First-principles data

[MACE-MPA-0 (machine-learned potential)] MnCrGe2 in Fm-3m: unit cell volume (Z = 4) = 223.0 Å³, volume per atom = 13.94 Å³